DFT results

With r2SCAN, we obtain for the O 1s core level of orthorhombic inverse perovskite Ca3OSi [Pnma] (reference: IrO2, in space group 136) an E_B measured from E_VBM of 530.49 eV, a core-level shift of 0.49 eV, an initial-state core-level shift of -0.58 eV and a final-state contribution to the CLS of 1.07 eV. With r2SCAN, we obtain for the Se 3d core level of GeAsSe [Pnna] (reference: 2H-NbSe2, in space group 194) an E_B measured from E_VBM of 53.38 eV, a core-level shift of 0.28 eV, an initial-state core-level shift of -0.24 eV and a final-state contribution to the CLS of 0.53 eV. With HSE06, we obtain for the Y 3d5/2 core level of perovskite O3ScY an E_B measured from E_VBM of 153.36 eV. With r2SCAN, we obtain for the As 3d core level of AsGa (reference: arsenic, in space group 166) an E_B measured from E_VBM of 40.46 eV, a core-level shift of -1.24 eV, an initial-state core-level shift of -1.52 eV and a final-state contribution to the CLS of 0.28 eV. Calculations on the Pt 4f core level of 1T-PtS2 [P-3m1] (reference: platinum, in space group 225) with r2SCAN yield an E_B measured from E_VBM of 73.18 eV, a core-level shift of 2.11 eV, an initial-state core-level shift of 1.09 eV and a final-state contribution to the CLS of 1.02 eV. Calculations on the Cu 2p core level of monoclinic CdCu2S2Se2Si [C2] (reference: copper, in space group 225) with r2SCAN yield an E_B measured from E_VBM of 932.28 eV, a core-level shift of -0.42 eV, an initial-state core-level shift of -1.55 eV and a final-state contribution to the CLS of 1.14 eV. Calculations on the Sb 3d core level of cubic Ga3InSb4 [P-43m] (reference: antimony, in space group 166) with r2SCAN yield an E_B measured from E_VBM of 527.71 eV, a core-level shift of -0.49 eV, an initial-state core-level shift of -0.82 eV and a final-state contribution to the CLS of 0.33 eV. Calculations on the Mg 2p core level of Mg2GeO4 [Fd-3m] (reference: magnesium, in space group 194) with r2SCAN yield an E_B measured from E_VBM of 47.41 eV, a core-level shift of -2.09 eV, an initial-state core-level shift of -4.41 eV and a final-state contribution to the CLS of 2.31 eV.